First-principles data

## Cd2 Mn1 O6 Os1 (space group P21/m, #11)
r2SCAN meta-GGA results
cell volume: 225.0 Å³
number of formula units Z: 2

## BaBi2O4 (space group P21/m)
r2SCAN meta-GGA results
cell volume (14 atoms): 268.4 Å³
volume per atom: 19.17 Å³